First-principles data

r²SCAN run on ZrPtAg (I4mm, no. 107) finished: resistivity times mean free path along worst axis = 16.9 ×10⁻¹⁶ Ω m²
r²SCAN run on Ba2Mg3In5 (P-4m2, no. 115) finished: resistivity times mean free path along worst axis = 32.6 ×10⁻¹⁶ Ω m²
r²SCAN run on Mo2AlC MAX phase (P63/mmc, no. 194) finished: resistivity times mean free path along worst axis = 21.4 ×10⁻¹⁶ Ω m²
r²SCAN run on Pa4VO10 (R-3m) finished: resistivity times mean free path along worst axis = 179 ×10⁻¹⁶ Ω m², spin polarisation of current = 2 %
r²SCAN run on Zr4Ti2Ga3C3 (C2/c, no. 15) finished: resistivity times mean free path along worst axis = 54.1 ×10⁻¹⁶ Ω m²
r²SCAN run on Co3Pt5 (P4/mmm, no. 123) finished: resistivity times mean free path along worst axis = 16.0 ×10⁻¹⁶ Ω m², spin polarisation of current = 42 %
r²SCAN run on Ni3Pt (C2/m, no. 12) finished: resistivity times mean free path along worst axis = 9.98 ×10⁻¹⁶ Ω m², spin polarisation of current = 20 %
r2SCAN+rVV10 run on La4P2SeBr (P2/m, no. 10) finished: resistivity times mean free path along worst axis = 39.9 ×10⁻¹⁶ Ω m²
r²SCAN run on TaV5Ru6 (Cmmm, no. 65) finished: resistivity times mean free path along worst axis = 11.0 ×10⁻¹⁶ Ω m², spin polarisation of current = -2 %
r²SCAN run on YCuGa (P63/mmc) finished: resistivity times mean free path along worst axis = 17.6 ×10⁻¹⁶ Ω m²
r²SCAN run on ordered Hf0.5Ti1.5N (Amm2, no. 38) finished: resistivity times mean free path along worst axis = 25.3 ×10⁻¹⁶ Ω m²
r²SCAN run on CaScMgPt2 (I-4m2) finished: resistivity times mean free path along worst axis = 24.2 ×10⁻¹⁶ Ω m²